Simulation summary

amorphous SiO$_{2}$/largely crystalline HfO$_{2}$ with a layer of W-Pb oxide containing 75% W and 25% Pb
functional: r²SCAN with HSE06's opening
remark: a learned potential made the glass
computed band gap of the slab: 3.788 eV